I$_4$SnYb [P2/m, no. 10] was studied in r2SCAN+rVV10 shifted to the HSE06 gap, where its refractive index at long wavelengths equals 2.19, its electronic permittivity equals 4.80, its refractive index at 589 nm equals 2.31, its birefringence at long wavelengths equals 0.109, its birefringence at 589 nm equals 0.164 and its onset of direct absorption at 1 per μm equals 2.55 eV. Li2CoF5 [C2/c] was studied in r2SCAN+U shifted to the HSE06 gap, where its refractive index at long wavelengths equals 1.53, its electronic permittivity equals 2.35, its refractive index at 589 nm equals 1.55, its birefringence at long wavelengths equals 0.097, its birefringence at 589 nm equals 0.109 and its Abbe number equals 31. CsPS$_4$Zn [P2$_1$/m, no. 11] was studied in r2SCAN+rVV10 shifted to the HSE06 gap, where its refractive index at long wavelengths equals 2.05, its electronic permittivity equals 4.19, its refractive index at 589 nm equals 2.11, its birefringence at long wavelengths equals 0.151, its birefringence at 589 nm equals 0.166 and its Abbe number equals 24. AsMgMnO$_5$ [P2$_1$2$_1$2$_1$, no. 19] was studied in r2SCAN+U shifted to the HSE06 gap, where its refractive index at long wavelengths equals 1.82, its electronic permittivity equals 3.30, its refractive index at 589 nm equals 1.87, its birefringence at long wavelengths equals 0.143, its birefringence at 589 nm equals 0.169 and its Abbe number equals 19.